Simulation summary

half-Heusler LiGaSi
functional: r²SCAN
remark: signs depend on the cell's orientation
d14 coefficient for second-harmonic generation: 56.0 pm/V

AgZn2AlO4 (I-42m)
functional: r²SCAN
remark: signs depend on the cell's orientation
d14 coefficient for second-harmonic generation: 21.7 pm/V

ordered Ga0.75Al0.25P (I-42m)
functional: r²SCAN
remark: signs depend on the cell's orientation
d14 coefficient for second-harmonic generation: -34.2 pm/V

lanthanum dititanate (Cmc21)
functional: r²SCAN
remark: signs depend on the cell's orientation
d33 coefficient for second-harmonic generation: 9.21 pm/V
d31 coefficient for second-harmonic generation: 7.02 pm/V
d32 coefficient for second-harmonic generation: -1.24 pm/V

Cu3VSe2S2 (Cmm2)
functional: r²SCAN
remark: signs depend on the cell's orientation
d33 coefficient for second-harmonic generation: -8.23 pm/V
d32 coefficient for second-harmonic generation: -6.22 pm/V
d31 coefficient for second-harmonic generation: 5.28 pm/V

GaTiTaO6 (P42nm)
functional: r²SCAN
remark: signs depend on the cell's orientation
d33 coefficient for second-harmonic generation: 3.68 pm/V
d31 coefficient for second-harmonic generation: -3.14 pm/V

GaAlAsP (R3m)
functional: r²SCAN
remark: signs depend on the cell's orientation
d33 coefficient for second-harmonic generation: -35.7 pm/V
d22 coefficient for second-harmonic generation: 35.0 pm/V
d31 coefficient for second-harmonic generation: 26.5 pm/V

Cu2CrS4 (I-42m)
functional: r²SCAN
remark: signs depend on the cell's orientation
d14 coefficient for second-harmonic generation: 105 pm/V

Ca2ZrSnO6 (R3)
functional: r²SCAN
remark: signs depend on the cell's orientation
d33 coefficient for second-harmonic generation: -2.39 pm/V
d22 coefficient for second-harmonic generation: 1.12 pm/V
d11 coefficient for second-harmonic generation: -0.08 pm/V
d31 coefficient for second-harmonic generation: -0.01 pm/V

ZnBeSe2 (Pmn21)
functional: r²SCAN
remark: signs depend on the cell's orientation
d32 coefficient for second-harmonic generation: 11.2 pm/V
d31 coefficient for second-harmonic generation: -10.1 pm/V
d33 coefficient for second-harmonic generation: 0.08 pm/V

CaAu2F12 (P-4m2)
functional: r²SCAN
remark: signs depend on the cell's orientation
d31 coefficient for second-harmonic generation: -0.45 pm/V

Mg2HgS3 (Fdd2)
functional: r²SCAN
remark: signs depend on the cell's orientation
d31 coefficient for second-harmonic generation: 12.3 pm/V
d32 coefficient for second-harmonic generation: -12.3 pm/V
d33 coefficient for second-harmonic generation: 0.86 pm/V

Mg3CdS4 (P-43m)
functional: r²SCAN
remark: signs depend on the cell's orientation
d14 coefficient for second-harmonic generation: 3.63 pm/V

barium aluminate (P212121)
functional: r²SCAN
remark: signs depend on the cell's orientation
d14 coefficient for second-harmonic generation: -0.06 pm/V

ordered Mg0.5Cd0.5Se (Cm)
functional: r²SCAN
remark: signs depend on the cell's orientation
d11 coefficient for second-harmonic generation: -13.6 pm/V
d32 coefficient for second-harmonic generation: 11.2 pm/V
d13 coefficient for second-harmonic generation: 7.59 pm/V
d12 coefficient for second-harmonic generation: 6.09 pm/V
d33 coefficient for second-harmonic generation: -6.02 pm/V
d31 coefficient for second-harmonic generation: -5.23 pm/V

vanadium dioxyfluoride (Cc)
functional: r²SCAN
remark: signs depend on the cell's orientation
d33 coefficient for second-harmonic generation: -47.2 pm/V
d11 coefficient for second-harmonic generation: -13.5 pm/V
d32 coefficient for second-harmonic generation: -11.2 pm/V
d13 coefficient for second-harmonic generation: 10.3 pm/V
d31 coefficient for second-harmonic generation: -10.0 pm/V
d12 coefficient for second-harmonic generation: -6.07 pm/V

BaLaZnNbO6 (P1)
functional: r²SCAN
remark: signs depend on the cell's orientation
d22 coefficient for second-harmonic generation: -3.17 pm/V
d12 coefficient for second-harmonic generation: -3.10 pm/V
d33 coefficient for second-harmonic generation: 2.98 pm/V
d31 coefficient for second-harmonic generation: -1.77 pm/V
d11 coefficient for second-harmonic generation: 1.69 pm/V
d23 coefficient for second-harmonic generation: 1.58 pm/V

Sr(OH)2·H2O (Pmc21)
functional: r²SCAN
remark: signs depend on the cell's orientation
d32 coefficient for second-harmonic generation: 0.42 pm/V
d31 coefficient for second-harmonic generation: 0.24 pm/V
d33 coefficient for second-harmonic generation: 0.08 pm/V

MgSc2HfO6 (R3)
functional: r²SCAN
remark: signs depend on the cell's orientation
d33 coefficient for second-harmonic generation: -2.95 pm/V
d11 coefficient for second-harmonic generation: 1.56 pm/V
d22 coefficient for second-harmonic generation: 1.40 pm/V
d31 coefficient for second-harmonic generation: 1.28 pm/V

niobium oxyphosphate (Pna21)
functional: r²SCAN
remark: signs depend on the cell's orientation
d32 coefficient for second-harmonic generation: -0.57 pm/V
d31 coefficient for second-harmonic generation: -0.40 pm/V
d33 coefficient for second-harmonic generation: 0.02 pm/V

Al2SbAs (P-4m2)
functional: r²SCAN
remark: signs depend on the cell's orientation
d31 coefficient for second-harmonic generation: 39.8 pm/V

Tl3AsS3 (R3m)
functional: r²SCAN
remark: signs depend on the cell's orientation
d31 coefficient for second-harmonic generation: -26.8 pm/V
d22 coefficient for second-harmonic generation: -11.0 pm/V
d33 coefficient for second-harmonic generation: 9.60 pm/V

LiHSeO3 (P212121)
functional: r²SCAN
remark: signs depend on the cell's orientation
d14 coefficient for second-harmonic generation: 0.35 pm/V

SrCaGe2N4 (I-4)
functional: r²SCAN
remark: signs depend on the cell's orientation
d14 coefficient for second-harmonic generation: 9.63 pm/V
d31 coefficient for second-harmonic generation: -0.33 pm/V